Simulation summary

| compound | space group | functional | result | observed |
|---|---|---|---|---|
| Zr3Rh4Ge4 | Immm | r2SCAN | theoretical density 8.93 g cm⁻³; cohesive energy 5.84 eV per atom; density of states at the Fermi energy 0.524 per eV per atom | - |
| lithium niobate-type MgTiO3 | - | r2SCAN | theoretical density 3.92 g cm⁻³; energy relative to competing phases 21 meV per atom; cohesive energy 6.20 eV per atom | MgTiO3 (hexagonal, R-3): density 3.85 g/cm³ (298 K) |
| Sr3Si2As4 | C2/c | PBE | theoretical density 4.15 g cm⁻³; energy relative to competing phases -45 meV per atom; cohesive energy 3.71 eV per atom | - |
| VGa3 | I4/mmm | r2SCAN | theoretical density 7.51 g cm⁻³; cohesive energy 3.49 eV per atom; density of states at the Fermi energy 0.186 per eV per atom | - |
| AgBiNi2O5 | Pmc2_1 | r2SCAN | theoretical density 7.89 g cm⁻³; cohesive energy 3.97 eV per atom; density of states at the Fermi energy 0.304 per eV per atom | - |
| AgCoS2 | R-3m | PBEsol | theoretical density 5.80 g cm⁻³ | - |
| NaTlBi2 | P4/mmm | r²SCAN+rVV10 | theoretical density 9.13 g cm⁻³; cohesive energy 2.34 eV per atom; density of states at the Fermi energy 0.386 per eV per atom | - |
| GdCu2I5 | I4/m | r²SCAN+rVV10 | theoretical density 5.64 g cm⁻³; energy relative to competing phases 63 meV per atom; cohesive energy 3.30 eV per atom | - |
| ErGa2Al2 | I4/mmm | r2SCAN | theoretical density 6.48 g cm⁻³; energy relative to competing phases 35 meV per atom; density of states at the Fermi energy 0.41 per eV per atom | - |
| Ca2Pd | P-62m | PBEsol | theoretical density 3.98 g cm⁻³; density of states at the Fermi energy 0.48 per eV per atom | - |
| U2Pt2In | P4/mbm | r2SCAN | theoretical density 14.40 g cm⁻³; energy relative to competing phases -18 meV per atom; cohesive energy 5.74 eV per atom; density of states at the Fermi energy 1.02 per eV per atom | - |
| Re3C | P-3m1 | r2SCAN | theoretical density 19.20 g cm⁻³; energy relative to competing phases 10 meV per atom; cohesive energy 7.61 eV per atom; density of states at the Fermi energy 0.38 per eV per atom | - |
| WCoB | Pnma | r2SCAN | theoretical density 13.94 g cm⁻³; energy relative to competing phases -18 meV per atom; cohesive energy 6.65 eV per atom; density of states at the Fermi energy 0.20 per eV per atom | density 13.69 g/cm³ |
| CsScSn2O6 | Immm | r²SCAN+rVV10 | theoretical density 5.17 g cm⁻³; cohesive energy 5.28 eV per atom | - |
| MgCd2P2 | P-3m1 | r2SCAN | theoretical density 5.02 g cm⁻³; energy relative to competing phases 59 meV per atom; cohesive energy 2.44 eV per atom | - |
| RbAuCl2 | Pa-3 | r2SCAN | theoretical density 4.43 g cm⁻³; energy relative to competing phases 20 meV per atom; cohesive energy 2.99 eV per atom | - |